Simulation summary

According to r2SCAN + spin-orbit coupling, electrons as charge carriers in In2Te2S (space group #12) has a S (300 K, doping 1e+18 cm⁻³) of -446 uV/K, a S (300 K, doping 1e+19 cm⁻³) of -254 uV/K, a S (300 K, doping 1e+20 cm⁻³) of -108 uV/K and a S (300 K, doping 1e+21 cm⁻³) of -42 uV/K.

At the HSE06 + spin-orbit coupling level, p-type conduction in Ba2SrO3 (space group #70) shows a S (300 K, doping 1e+18 cm⁻³) of 725 uV/K, a S (300 K, doping 1e+19 cm⁻³) of 526 uV/K, a S (300 K, doping 1e+20 cm⁻³) of 328 uV/K and a S (300 K, doping 1e+21 cm⁻³) of 131 uV/K.

According to r2SCAN + spin-orbit coupling, electrons in BaZrTeO6 (space group P-31c) has a S (300 K, doping 1e+18 cm⁻³) of -499 uV/K, a S (300 K, doping 1e+19 cm⁻³) of -305 uV/K, a S (300 K, doping 1e+20 cm⁻³) of -141 uV/K and a S (300 K, doping 1e+21 cm⁻³) of -35 uV/K.

According to r2SCAN + spin-orbit coupling, electrons as charge carriers in ordered W0.5Mo0.5Se2 (space group #187) (remark: The undoped crystal's own electrons and holes change the coefficient by 10 μV/K or more up to 10¹⁸ per cm³ at 900 K, and the second set's often at heavier doping and lower temperature too. Those values hang on the gap, and on giving electrons and holes the same relaxation time. r2SCAN usually makes a gap too narrow. HSE06 gives these bands a gap of 1.30 eV) has a S (300 K, doping 1e+18 cm⁻³) of -562 uV/K, a S (300 K, doping 1e+19 cm⁻³) of -368 uV/K, a S (300 K, doping 1e+20 cm⁻³) of -197 uV/K and a S (300 K, doping 1e+21 cm⁻³) of -73 uV/K.

According to r2SCAN + spin-orbit coupling, holes in Cu2HgSiS4 (space group Pmn21) (remark: The undoped crystal's own electrons and holes change the coefficient by 10 μV/K or more up to 10¹⁸ per cm³ at 600 K and up to 10¹⁹ at 900 K, and the second set's often at heavier doping and lower temperature too. Those values, of which some even have their sign reversed, hang on the gap, and on giving electrons and holes the same relaxation time. r2SCAN usually makes a gap too narrow. HSE06 gives these bands a gap of 1.64 eV) has a S (300 K, doping 1e+18 cm⁻³) of 554 uV/K, a S (300 K, doping 1e+19 cm⁻³) of 359 uV/K, a S (300 K, doping 1e+20 cm⁻³) of 188 uV/K and a S (300 K, doping 1e+21 cm⁻³) of 81 uV/K.

According to r2SCAN + spin-orbit coupling, electrons as charge carriers in beta-Li2SO4 has a S (300 K, doping 1e+18 cm⁻³) of -435 uV/K, a S (300 K, doping 1e+19 cm⁻³) of -242 uV/K and a S (300 K, doping 1e+20 cm⁻³) of -84 uV/K.

At the r2SCAN + spin-orbit coupling level, p-type conduction in Bi2ZnO4 (space group #12) shows a S (300 K, doping 1e+18 cm⁻³) of 540 uV/K, a S (300 K, doping 1e+19 cm⁻³) of 344 uV/K, a S (300 K, doping 1e+20 cm⁻³) of 158 uV/K and a S (300 K, doping 1e+21 cm⁻³) of 64 uV/K.

According to r2SCAN + spin-orbit coupling, p-type conduction in YbZn2Sb2 (space group #164) (remark: The undoped crystal's own electrons and holes change the coefficient by 10 μV/K or more up to 10²¹ per cm³ at 300 K, up to 10²¹ at 600 K and up to 10²¹ at 900 K, and the second set's often at heavier doping and lower temperature too. Those values, of which some even have their sign reversed, hang on the overlap, and on giving electrons and holes the same relaxation time. r2SCAN can close a real gap) has a S (300 K, doping 1e+18 cm⁻³) of -46 uV/K, a S (300 K, doping 1e+19 cm⁻³) of -46 uV/K, a S (300 K, doping 1e+20 cm⁻³) of -47 uV/K and a S (300 K, doping 1e+21 cm⁻³) of -56 uV/K.

At the r2SCAN + spin-orbit coupling level, p-type conduction in cubic RuTe2 (remark: The undoped crystal's own electrons and holes change the coefficient by 10 μV/K or more up to 10¹⁸ per cm³ at 300 K, up to 10²⁰ at 600 K and up to 10²¹ at 900 K, and the second set's often at heavier doping and lower temperature too. Those values, of which some even have their sign reversed, hang on the gap, and on giving electrons and holes the same relaxation time. r2SCAN usually makes a gap too narrow. HSE06 gives these bands a gap of 0.72 eV) shows a S (300 K, doping 1e+18 cm⁻³) of 379 uV/K, a S (300 K, doping 1e+19 cm⁻³) of 564 uV/K, a S (300 K, doping 1e+20 cm⁻³) of 373 uV/K and a S (300 K, doping 1e+21 cm⁻³) of 184 uV/K.

At the r2SCAN + spin-orbit coupling level, electrons in MgHgTe2 (space group Pmn21) shows a S (300 K, doping 1e+18 cm⁻³) of -217 uV/K, a S (300 K, doping 1e+19 cm⁻³) of -75 uV/K and a S (300 K, doping 1e+20 cm⁻³) of -23 uV/K.

At the r2SCAN + spin-orbit coupling level, p-type conduction in InGa2As3 (space group #9) (remark: The undoped crystal's own electrons and holes change the coefficient by 10 μV/K or more up to 10¹⁸ per cm³ at 900 K, and the second set's often at heavier doping and lower temperature too. Those values hang on the gap, and on giving electrons and holes the same relaxation time. r2SCAN usually makes a gap too narrow. HSE06 gives these bands a gap of 0.91 eV) shows a S (300 K, doping 1e+18 cm⁻³) of 437 uV/K, a S (300 K, doping 1e+19 cm⁻³) of 247 uV/K, a S (300 K, doping 1e+20 cm⁻³) of 100 uV/K and a S (300 K, doping 1e+21 cm⁻³) of 39 uV/K.

At the HSE06 + spin-orbit coupling level, p-type conduction in wurtz-stannite Cu2MgSiS4 shows a S (300 K, doping 1e+18 cm⁻³) of 530 uV/K, a S (300 K, doping 1e+19 cm⁻³) of 335 uV/K, a S (300 K, doping 1e+20 cm⁻³) of 161 uV/K and a S (300 K, doping 1e+21 cm⁻³) of 65 uV/K.

According to r2SCAN + spin-orbit coupling, p-type conduction in Ag2MgO4 (space group #88) (remark: The undoped crystal's own electrons and holes change the coefficient by 10 μV/K or more up to 10¹⁸ per cm³ at 900 K, and the second set's often at heavier doping and lower temperature too. Those values hang on the gap, and on giving electrons and holes the same relaxation time. r2SCAN usually makes a gap too narrow; The holes are so heavy that they may hop rather than move in bands, which the calculation assumes) has a S (300 K, doping 1e+18 cm⁻³) of 778 uV/K, a S (300 K, doping 1e+19 cm⁻³) of 580 uV/K, a S (300 K, doping 1e+20 cm⁻³) of 385 uV/K and a S (300 K, doping 1e+21 cm⁻³) of 204 uV/K.

According to HSE06 + spin-orbit coupling, electrons as charge carriers in Ca2Bi2O7 (space group #74) has a S (300 K, doping 1e+18 cm⁻³) of -339 uV/K, a S (300 K, doping 1e+19 cm⁻³) of -157 uV/K and a S (300 K, doping 1e+20 cm⁻³) of -44 uV/K.

According to r2SCAN + spin-orbit coupling, p-type conduction in InTeS (space group #14) (remark: The undoped crystal's own electrons and holes change the coefficient by 10 μV/K or more up to 10¹⁹ per cm³ at 300 K, up to 10²⁰ at 600 K and up to 10²⁰ at 900 K, and the second set's often at heavier doping and lower temperature too. Those values hang on the gap, and on giving electrons and holes the same relaxation time. r2SCAN usually makes a gap too narrow. HSE06 gives these bands a gap of 0.46 eV) has a S (300 K, doping 1e+18 cm⁻³) of 86 uV/K, a S (300 K, doping 1e+19 cm⁻³) of 342 uV/K, a S (300 K, doping 1e+20 cm⁻³) of 228 uV/K and a S (300 K, doping 1e+21 cm⁻³) of 53 uV/K.

At the HSE06 + spin-orbit coupling level, electrons as charge carriers in BaTa2O6 (space group #55) shows a S (300 K, doping 1e+18 cm⁻³) of -587 uV/K, a S (300 K, doping 1e+19 cm⁻³) of -389 uV/K, a S (300 K, doping 1e+20 cm⁻³) of -197 uV/K and a S (300 K, doping 1e+21 cm⁻³) of -64 uV/K.

According to HSE06 + spin-orbit coupling, electrons in BeF2 (space group P6222) has a S (300 K, doping 1e+18 cm⁻³) of -442 uV/K, a S (300 K, doping 1e+19 cm⁻³) of -248 uV/K and a S (300 K, doping 1e+20 cm⁻³) of -89 uV/K.

At the HSE06 + spin-orbit coupling level, p-type conduction in MoO3 (space group #63) shows a S (300 K, doping 1e+18 cm⁻³) of 722 uV/K, a S (300 K, doping 1e+19 cm⁻³) of 524 uV/K, a S (300 K, doping 1e+20 cm⁻³) of 325 uV/K and a S (300 K, doping 1e+21 cm⁻³) of 131 uV/K.

At the r2SCAN + spin-orbit coupling level, p-type conduction in BiScO3 (space group #161) shows a S (300 K, doping 1e+18 cm⁻³) of 821 uV/K, a S (300 K, doping 1e+19 cm⁻³) of 622 uV/K, a S (300 K, doping 1e+20 cm⁻³) of 424 uV/K and a S (300 K, doping 1e+21 cm⁻³) of 229 uV/K.

At the r2SCAN + spin-orbit coupling level, electrons as charge carriers in ordered W0.25Mo0.75Se2 (space group #187) (remark: The undoped crystal's own electrons and holes change the coefficient by 10 μV/K or more up to 10¹⁸ per cm³ at 900 K, and the second set's often at heavier doping and lower temperature too. Those values hang on the gap, and on giving electrons and holes the same relaxation time. r2SCAN usually makes a gap too narrow) shows a S (300 K, doping 1e+18 cm⁻³) of -574 uV/K, a S (300 K, doping 1e+19 cm⁻³) of -377 uV/K, a S (300 K, doping 1e+20 cm⁻³) of -192 uV/K and a S (300 K, doping 1e+21 cm⁻³) of -80 uV/K.

According to r2SCAN + spin-orbit coupling, electrons as charge carriers in CaZrTeO6 (space group #163) has a S (300 K, doping 1e+18 cm⁻³) of -559 uV/K, a S (300 K, doping 1e+19 cm⁻³) of -364 uV/K, a S (300 K, doping 1e+20 cm⁻³) of -188 uV/K and a S (300 K, doping 1e+21 cm⁻³) of -44 uV/K.

At the HSE06 + spin-orbit coupling level, electrons as charge carriers in ZrP2O7 (space group #205) shows a S (300 K, doping 1e+18 cm⁻³) of -600 uV/K, a S (300 K, doping 1e+19 cm⁻³) of -402 uV/K, a S (300 K, doping 1e+20 cm⁻³) of -213 uV/K and a S (300 K, doping 1e+21 cm⁻³) of -68 uV/K.

At the HSE06 + spin-orbit coupling level, electrons in Mg3Si4O10(OH)2 (space group P-1) shows a S (300 K, doping 1e+18 cm⁻³) of -401 uV/K, a S (300 K, doping 1e+19 cm⁻³) of -210 uV/K and a S (300 K, doping 1e+20 cm⁻³) of -66 uV/K.

According to HSE06 + spin-orbit coupling, holes in CaSi7N10 (space group Pc) has a S (300 K, doping 1e+18 cm⁻³) of 680 uV/K, a S (300 K, doping 1e+19 cm⁻³) of 482 uV/K, a S (300 K, doping 1e+20 cm⁻³) of 286 uV/K and a S (300 K, doping 1e+21 cm⁻³) of 108 uV/K.